First-principles data

Task: estimate the r²SCAN result for SrPdGa6 (P4/mmm).
Answer: ⟨V_Bader⟩(Sr) 19.1 Å^3, ⟨V_Bader⟩(Pd) 20.3 Å^3 and ⟨V_Bader⟩(Ga) 19.3 Å^3

Task: estimate the r²SCAN result for scheelite LuNbO4 (I4_1/a).
Answer: ⟨V_Bader⟩(Lu) 11.3 Å^3, ⟨V_Bader⟩(Nb) 9.6 Å^3 and ⟨V_Bader⟩(O) 12.6 Å^3

Task: estimate the r²SCAN result for Sr2PdF6 (Cmce).
Answer: ⟨V_Bader⟩(Sr) 16.4 Å^3, ⟨V_Bader⟩(Pd) 17.5 Å^3 and ⟨V_Bader⟩(F) 14.8 Å^3

Q: What does r²SCAN give for La6Fe9Al5 (I4/mcm)?
A: The ⟨V_Bader⟩(La) is 27.9 Å^3, the ⟨V_Bader⟩(Fe) is 15.3 Å^3 and the ⟨V_Bader⟩(Al) is 21.8 Å^3.

Q: What does r²SCAN give for SrPt2Si2 (P4/nmm)?
A: The ⟨V_Bader⟩(Sr) is 16.6 Å^3, the ⟨V_Bader⟩(Pt) is 24.3 Å^3 and the ⟨V_Bader⟩(Si) is 13.2 Å^3.

Task: estimate the r²SCAN result for Nb2VFe (P4/mmm).
Answer: ⟨V_Bader⟩(Nb) 16.4 Å^3, ⟨V_Bader⟩(V) 12.8 Å^3 and ⟨V_Bader⟩(Fe) 14.9 Å^3

Q: What does r²SCAN give for V4CoRh4 (I4/mmm)?
A: The ⟨V_Bader⟩(V) is 10.8 Å^3, the ⟨V_Bader⟩(Co) is 11.2 Å^3 and the ⟨V_Bader⟩(Rh) is 16.2 Å^3.

Q: What does r²SCAN give for LaPt2Zn3 (C2/m)?
A: The ⟨V_Bader⟩(La) is 21.8 Å^3, the ⟨V_Bader⟩(Pt) is 25.1 Å^3 and the ⟨V_Bader⟩(Zn) is 13.7 Å^3.

Q: What does r²SCAN give for La2PtCu4Ge3 (P-4m2)?
A: The ⟨V_Bader⟩(La) is 21.1 Å^3, the ⟨V_Bader⟩(Pt) is 22.2 Å^3, the ⟨V_Bader⟩(Cu) is 14.4 Å^3 and the ⟨V_Bader⟩(Ge) is 19.6 Å^3.

Task: estimate the r²SCAN+rVV10 result for KTl2RuCl6 (Pmmn).
Answer: ⟨V_Bader⟩(K) 21.0 Å^3, ⟨V_Bader⟩(Tl) 33.0 Å^3, ⟨V_Bader⟩(Ru) 13.2 Å^3 and ⟨V_Bader⟩(Cl) 29.3 Å^3

Q: What does r²SCAN+rVV10 give for Tl2Ag2HfSe4 (C2/m)?
A: The ⟨V_Bader⟩(Tl) is 29.1 Å^3, the ⟨V_Bader⟩(Ag) is 18.3 Å^3, the ⟨V_Bader⟩(Hf) is 13.7 Å^3 and the ⟨V_Bader⟩(Se) is 28.5 Å^3.

Task: estimate the r²SCAN+U result for Ti5O9 (P-1).
Answer: ⟨V_Bader⟩(Ti) 7.4 Å^3 and ⟨V_Bader⟩(O) 12.5 Å^3